| formula | symmetry | method | Fermi-level density of states [per eV per atom] |
|---|---|---|---|
| Al₁₆Ir₇Nb₆ | Fm-3m | r²SCAN | 0.40 |
| Sn₄Ag₂Y₃ | C2/m | r²SCAN | 0.27 |
| Rh₂NiCaC | P4/mmm | r²SCAN | 0.13 |
| RuCrVSi | F-43m | r²SCAN | 0.43 |
| Hf2Fe2Co5 | Fmmm | r²SCAN | 0.67 |
| Rh₄NiV₅ | Pmmm | r²SCAN | 0.85 |
| CaPd2Zn2 | I4/mmm | r²SCAN | 0.33 |
| Y₈P₃NSe₃ | R-3m | r²SCAN | 0.50 |